First-principles data

PrMg2Ni9 (R-3m, No. 166) by r²SCAN -> volume of the conventional unit cell (hexagonal axes, Z = 3) 480.2 Å³
α-Po by r²SCAN -> volume of the conventional unit cell 37.13 Å³, number of atoms in the cell 1, volume per atom 37.13 Å³